DFT-r2SCAN gives cubic Ba$_2$InSbO$_6$ (Fm-3m) a gap slope with pressure of 79.3 meV/GPa, a theoretical gap slope with log volume of -11.9 eV, a theoretical least direct gap slope with log volume of -11.9 eV and a hydrostatic bulk modulus of 149 GPa.
r²SCAN+U predicts that triclinic LiBa$_3$Pu$_2$O$_9$ (lithium barium plutonium oxide) (P1) has a theoretical least direct gap of 1.36 eV and a theoretical band gap with spin-orbit coupling of 1.23 eV.
r²SCAN shifted to the HSE06 gap predicts that orthorhombic Ti$_3$O$_3$N$_2$ (Cmcm) has an onset of direct absorption at 1 per μm of 2.88 eV, a theoretical onset above band gap of 0.14 eV, an onset of direct absorption at 10 per μm of 3.32 eV, a direct absorption at 589 nm of 0.00 per μm and an efficiency of an ideal solar cell 0.5 μm thick by direct absorption of 5.6 %.
HSE06 + spin-orbit coupling predicts that filled skutterudite ThRu$_4$P$_{12}$ has a undoped conductivity over relaxation time (300 K) of 0.0029 ×10¹⁸ per Ω m s, a undoped conductivity over relaxation time (600 K) of 0.29 ×10¹⁸ per Ω m s and a undoped conductivity over relaxation time (900 K) of 1.5 ×10¹⁸ per Ω m s.
DFT-r2SCAN predicts that Ca2Rh2Zn3 (C2/m) has a states at the Fermi level per eV per atom of its element (Ca 3d) of 0.30, a states at the Fermi level per eV per atom of its element (Rh 4d) of 0.44 and a states at the Fermi level per eV per atom of its element (Zn 3d) of 0.011.
DFT-r2SCAN predicts that monoclinic Y$_2$RhGa$_2$ intermetallic (C2/m) has an electrons per atom (filled shells, Ga 4p) of 2.3 and a band centre from the Fermi level (filled shells, Ga 4p) of -2.12 eV.
DFT-HSE06 gives a lithium-on-calcium substitution (LiCa) in orthorhombic ordered Ba₀.₅Ca₀.₅O (Pnma, orthorhombic) (remark: further charges may be stable) a transition level above valence band (+1/0) of 0.43 eV, a transition level below conduction band (+1/0) of 3.84 eV, a transition level above valence band (0/-1) of 0.58 eV and a transition level below conduction band (0/-1) of 3.69 eV.
r²SCAN+rVV10 gives orthorhombic LaPO$_4$ (Pnma) (spin-restricted) a formation energy of -3.30 eV per atom. Experimentally, LaPO4 (monoclinic, P21/c) has a formation enthalpy of -1912.5 kJ/mol, or -3.3036 eV/atom (298 K).
r²SCAN+rVV10 with HSE06 band edges gives S$_\text{Cd}$ in greenockite (CdS) a zero phonon line (electron capture at charge +1) of 1.55 eV, a relaxation energy (electron capture at charge +1) of 0.59 eV, a mean phonon energy (electron capture at charge +1) of 19 meV, a classical barrier to nonradiative capture (electron capture at charge +1) of 0.39 eV, an emission peak if radiative (electron capture at charge +1) of 0.96 eV and an emission width at 300 K (electron capture at charge +1) of 0.42 eV.
DFT-r2SCAN predicts that Ba3Al2Ge4 (C2/m) has a reflectance (450 nm) of 40 %, a reflectance (550 nm) of 43 %, a reflectance (633 nm) of 45 % and a reflectance (650 nm) of 45 %.
DFT-r2SCAN predicts that TaFe2Pd8 (C2/m) has a nearest neighbours (Fe–Pd) of 2.60 Å and a nearest neighbours (Ta–Pd) of 2.70 Å.
r²SCAN + spin-orbit coupling predicts that orthorhombic Cu$_2$HgSiSe$_2$S$_2$ (Fmm2) has a valence spin splitting of 3 meV, a valence spin splitting coefficient α of 0.16 eV Å, a conduction spin splitting of 6 meV and a conduction spin splitting coefficient α of 0.46 eV Å.
DFT-PBEsol predicts that monoclinic LiSc$_2$OsO$_6$ (lithium scandium osmium oxide) (P2$_1$/c) has a volume of 10.4 Å³ per atom.
DFT-HSE06 predicts that rhombohedral HgTl$_2$O (mercury thallium oxide) (R3m) has a theoretical least direct gap of 1.03 eV.
r²SCAN + spin-orbit coupling predicts that valence-band holes in triclinic La$_2$Si$_2$O$_7$ (P1) (remark: The holes are so heavy that they may hop rather than move in bands, which the calculation assumes) has a Seebeck coefficient at 300 K (doping 1e+18 per cm³) of 722 μV/K, a Seebeck coefficient at 300 K (doping 1e+19 per cm³) of 524 μV/K, a Seebeck coefficient at 300 K (doping 1e+20 per cm³) of 326 μV/K and a Seebeck coefficient at 300 K (doping 1e+21 per cm³) of 129 μV/K.
DFT-PBEsol gives monoclinic CuInSn intermetallic (P2/m) a lowest optical phonon at the zone centre (negative if imaginary) of 38.18 cm⁻¹.
r²SCAN + spin-orbit coupling predicts that n-type carriers in orthorhombic Rb$_2$Pt(CN)$_4$ (Imma) has a Seebeck coefficient at 300 K (doping 1e+18 per cm³) of -486 μV/K, a Seebeck coefficient at 300 K (doping 1e+19 per cm³) of -292 μV/K, a Seebeck coefficient at 300 K (doping 1e+20 per cm³) of -131 μV/K and a Seebeck coefficient at 300 K (doping 1e+21 per cm³) of -30 μV/K.
r²SCAN with HSE06 band edges predicts that Ge$_\text{i}$ in zinc-blende GeSi has a transition level above valence band (+2/0) of 0.41 eV and a transition level below conduction band (+2/0) of 0.69 eV.
DFT-r2SCAN predicts that tetragonal YSc$_2$Mg$_5$ intermetallic (I4/mmm) has an absorption of a small sphere in water (400 to 700 nm) of 21 μm²/μm³ and an absorption of a small sphere in water (700 to 1350 nm) of 6.4 μm²/μm³.
r²SCAN and HSE06 predicts that monoclinic La$_2$CuTiO$_6$ (lanthanum copper titanium oxide) (P2$_1$/c) has a strongest infrared line of 186 cm-1, a strongest infrared line's intensity of 1513 km/mol, a total infrared intensity of 12271 km/mol and a highest polar longitudinal frequency of 699 cm-1.
DFT-r2SCAN predicts that trigonal KVTeO$_6$ (P-31c) has an electron mass (in the ab plane) of 0.79 m_e.
DFT-r2SCAN gives the (111) face of orthorhombic LaAuO$_3$ (lanthanum gold oxide) (Pbcm) a surface energy of 0.93 J/m².
r²SCAN+rVV10 gives orthorhombic K$_3$Au intermetallic (Cmcm) a volume of 46.0 Å³ per atom.
DFT-HSE06 gives orthorhombic HgZnI$_2$ (mercury zinc iodide) (Cmme) a theoretical band gap of 2.57 eV.